Computed values

crystal, space group, system, functional, remark, result
CuSrTeF, P4/nmm, Tb_Sr, r2SCAN with HSE06 band edges, -, unpaired electrons outside 4f shells (charge +1) 0.00; unpaired electrons outside 4f shells (charge 0) 1; unpaired electrons outside 4f shells (charge -1) 0.00
Mg2ZnSeS2, Cmc21, Ho on Zn's site, r2SCAN with HSE06 band edges, further charges may be stable, unpaired electrons outside 4f shells (charge +1) 0.00; unpaired electrons outside 4f shells (charge 0) 1
LiTbSe2, R-3m, Tb vacancy, r2SCAN with HSE06 band edges, further charges may be stable, unpaired electrons outside 4f shells (charge +1) 0.00; unpaired electrons outside 4f shells (charge -2) 1; unpaired electrons outside 4f shells (charge -3) 0.00